Calculated properties

crystal; symmetry; theory; m*_cond (electrons, HSE06 bands) [m_e]
hexagonal dilithium peroxide; P6₃/mmc; a thermal average over PBEsol's bands (fitted to HSE06's); 0.893